Computed values

Calculations on Ba2SrLa4O9 (R3) with HSE06 yield a unit-cell volume (hexagonal axes, 48 atoms) of 920.4 Å³ and a volume per atom of 19.18 Å³.

With PBE, we obtain for WC-type MoN (P-6m2) a unit-cell volume of 20.39 Å³ and a number of formula units Z of 1.

With OFR2, we obtain for Ta2MoPd (Fm-3m) a unit-cell volume of 261.8 Å³ and a number of formula units Z of 4.

With r2SCAN+rVV10, we obtain for Bi2ZnZrO6 (P-3m1) a unit-cell volume of 166.5 Å³ and a number of atoms in the cell of 10.